Calculated properties

| crystal | symmetry | case | measured | method | remark | electron effective mass [m₀] |
|---|---|---|---|---|---|---|
| LaYO$_{3}$ (lanthanum yttrium oxide) | P3m1, trigonal | under 3 GPa pressure | - | r2SCAN | - | 0.98 |
| hexagonal La$_{2}$O$_{3}$ | - | - | - | r2SCAN | - | 1.70 |
| rhombohedral BaTiO$_{3}$ | - | -1.5% [0001] uniaxial strain | BaTiO3 (P4mm): electron mass = 6.5 m_e (n-type) | LDA | - | 0.74 |
| ordered Ga$_{0.25}$Al$_{0.75}$As | P$\bar{4}$m2, tetragonal | - | - | PBEsol | doubtful | 0.32 |
| SrMg$_{5}$SbAs$_{3}$ | P3m1, trigonal | - | - | r2SCAN+rVV10 | - | 0.38 |
| Ba$_{2}$BeN$_{2}$ (barium beryllium nitride) | I4/mmm, tetragonal | - | - | r2SCAN | doubtful | 0.47 |
| BaAlGeH | P3m1, trigonal | ε$_{biax}$ = +2% in the (0001) plane | - | LDA (VWN) | - | 0.24 |
| ordered Ge$_{0.5}$Si$_{2.5}$N$_{4}$ | I$\bar{4}$, tetragonal | ε$_{biax}$ = +4.5% in the (100) plane | - | LDA | - | 0.69 |
| ordered Mg$_{0.5}$Zn$_{0.5}$O | P4/mmm, tetragonal | strained +3% in shear between [001] and [100] | - | PBE | - | 0.24 |
| In2AlN3 | Imm2 | - | - | RPBE+D3 | - | 0.10 |
| ordered In$_{0.5}$Al$_{0.5}$P | P$\bar{4}$m2, tetragonal | ε$_{biax}$ = +0.8% in the (100) plane | - | GLLB-SC | - | 0.33 |
| TeO$_{2}$ | P2$_{1}$/c, monoclinic | - | - | r2SCAN | - | 0.69 |
| ZnCSe3 | R-3c | - | - | mBJ | - | 0.38 |
| otavite (CdCO$_{3}$) | - | - | - | PBE | - | 0.56 |
| zinc blende BP | - | under 8 GPa pressure | BP (zincblende, F-43m) at ambient pressure: electron mass = 0.67 m_e (300 K) | PBE+D4 | - | 0.30 |
| low quartz (SiO$_{2}$) | - | ε$_{biax}$ = +2% in the (0001) plane | SiO2 (amorphous): electron mass = 0.5 m_e (film, tunnelling effective mass, thermally grown thin oxide, Fowler-Nordheim tunnelling) | mBJ | - | 0.58 |
| ordered Sc$_{0.625}$Al$_{0.375}$N | P$\bar{6}$m2, hexagonal | - | - | PBEsol | - | 0.54 |
| BN | F$\bar{4}$3m, cubic | +3% equibiaxial strain in (110), other strain components zero | - | PBE | - | 0.39 |
| ordered Mg$_{0.5}$Cd$_{0.5}$Se | P3m1, trigonal | - | - | LDA+SOC | - | 0.12 |
| ordered Cs$_{0.5}$Rb$_{0.5}$O$_{3}$Br | R3m, rhombohedral | - | - | LAK | - | 0.82 |
| CuGaS$_{2}$ (copper gallium sulfide) | R$\bar{3}$m, rhombohedral | - | CuGaS2 (I-42d): electron mass = 0.13 m_e (phase-shift-difference) | PBEsol | - | 0.30 |
| CdGa2I2Br6 | P-3 | - | - | r2SCAN | - | 0.36 |
| Cd5Te4Cl2 | P-4m2 | - | - | r2SCAN+rVV10 | - | 0.13 |
| zinc blende CdTe | - | ε$_{biax}$ = +1.5% in the (001) plane | unstrained CdTe (zincblende, F-43m): electron mass = 0.11 m_e (300 K) | PBEsol | - | 0.05 |
| stannite Cu$_{2}$MnSnS$_{4}$ | - | - | - | r2SCAN+rVV10 | - | 0.25 |
| BaPbS$_{2}$ (barium lead sulfide) | Pm, monoclinic | - | - | r2SCAN+rVV10 | - | 0.30 |
| T2-MgAl$_{2}$C$_{2}$ | P$\bar{3}$m1, trigonal | - | - | PW91 | - | 0.36 |
| pyrite FeS$_{2}$ | Pa$\bar{3}$, cubic | - | - | PBE | - | 0.37 |
| ferroelectric orthorhombic ZrO$_{2}$ | - | ε$_{biax}$ = +1% in the (001) plane | - | PBEsol | doubtful | 2.01 |
| NbPO$_{5}$ | Cc, monoclinic | lattice fixed to that of NbSbO$_{5}$ | - | optB88-vdW | - | 0.76 |
| B$_{2}$NP | P$\bar{4}$m2, tetragonal | ε$_{biax}$ = -1.5% in the (001) plane | - | LDA | doubtful | 0.32 |
| Cu$_{2}$ZnGeSe$_{4}$ | I$\bar{4}$, tetragonal | - | - | r2SCAN+rVV10 | - | 0.08 |